Nb2S3Se (No. 156) | GFN1-xTB (tight binding) | volume of the conventional unit cell: 99.04 Å³ | number of atoms in the cell: 6
PdIrCoY4 (No. 10) | r2SCAN meta-GGA | unit cell volume: 311.9 Å³ | number of atoms in the cell: 14
BiOF (bismuth oxide fluoride) (No. 62) | r2SCAN+rVV10 | cell volume V (12 atoms): 170.8 Å³
B1 silver(I) fluoride | r2SCAN meta-GGA | volume of the unit cell (Z = 4): 119.1 Å³
Pd3Ni3Ti2 (No. 156) | r2SCAN meta-GGA | volume of the unit cell (Z = 2): 211.0 Å³
Ir7Pt (Cmmm) | PET-OMAD-S (machine-learned potential) | conventional cell volume (Z = 2): 226.2 Å³
Ti7HfS8 (No. 187) | DFT (PBEsol) | volume of the conventional unit cell: 234.9 Å³ | number of atoms in the cell: 16
Mg4BeS5 (No. 160) | PET-OMat-S (machine-learned potential) | unit-cell volume (hexagonal axes): 640.2 Å³ | number of formula units Z: 3
Co2Mn3O8 (Pmn21) | r2SCAN meta-GGA | unit cell volume (Z = 2): 257.9 Å³
Ba2GeTe2Se2 (P21/m) | r2SCAN+rVV10 | unit cell volume (14 atoms): 474.6 Å³
Ru2Mo4NbTi (No. 166) | DFT (PBEsol) | unit cell volume (hexagonal axes): 361.1 Å³ | number of atoms in the cell: 24
NiCo2Zr3Si3 (No. 156) | BEEF-vdW | volume of the unit cell (9 atoms): 151.1 Å³
AlZn3Y4 (No. 166) | r2SCAN+D3(BJ) | unit cell volume (hexagonal axes, 24 atoms): 539.4 Å³ | volume per atom: 22.47 Å³
NaInF4 (P21/c) | r2SCAN meta-GGA | cell volume: 172.4 Å³ | number of atoms in the cell: 12
SnIn2Cu6Sb (No. 25) | r2SCAN meta-GGA | volume of the conventional unit cell (Z = 1): 171.2 Å³
wurtzite beryllium sulphide (No. 186) | HSEsol | cell volume: 56.41 Å³ | number of formula units Z: 2
GaAlAsBi (Pmm2) | DFT (PBE) | volume of the conventional unit cell (Z = 1): 112.9 Å³
MoCoN2 (No. 186) | HSE06 hybrid DFT | volume of the conventional unit cell: 82.24 Å³ | number of formula units Z: 2
GaIr2Hf (No. 139) | vdW-DF-cx | volume of the conventional unit cell: 124.8 Å³ | number of formula units Z: 2
RhNaO2 (No. 160) | revTPSS | conventional cell volume (hexagonal axes): 134.1 Å³ | number of atoms in the cell: 12 | volume per atom: 11.18 Å³
ZnRuLa2 (No. 38) | r2SCAN meta-GGA | volume of the unit cell (8 atoms): 206.7 Å³
Cs3AuSe2 (R-3c) | HSE06 hybrid DFT | conventional cell volume (hexagonal axes): 1632 Å³ | number of formula units Z: 6
NbIrAgAl (P42/mmc) | DFT (PBEsol) | unit-cell volume: 125.3 Å³ | number of atoms in the cell: 8
Sr2CaRuO6 (I4/m) | r2SCAN meta-GGA | volume of the unit cell (Z = 2): 270.9 Å³ | volume per atom: 13.54 Å³
Cu2ZnHfS4 (I-4) | PET-OMat-S (machine-learned potential) | unit cell volume: 321.8 Å³ | number of formula units Z: 2 | volume per atom: 20.11 Å³
Ba3Fe2O5Br2 (I213) | r2SCAN+U+rVV10 | conventional cell volume: 1014 Å³ | number of formula units Z: 4
Bi2LaLiO7 (No. 119) | DFT (PBE) | volume of the conventional unit cell (Z = 2): 357.8 Å³
Ti5La4Pb4Tl2O21 (No. 83) | r2SCAN meta-GGA | cell volume V: 545.0 Å³ | number of formula units Z: 1
TiNa2RbCsTe4 (No. 3) | r2SCAN+D3(BJ)-ATM | cell volume: 368.1 Å³ | number of atoms in the cell: 9
Sc2SiSe (No. 166) | DFT (PBEsol) | unit cell volume (hexagonal axes): 237.2 Å³ | number of formula units Z: 3
LaNiAl (P-62m) | r2SCAN meta-GGA | cell volume (Z = 3): 180.6 Å³ | volume per atom: 20.07 Å³
HgCdZnMgSe4 (No. 6) | DFT-LDA | unit cell volume: 206.6 Å³ | number of formula units Z: 1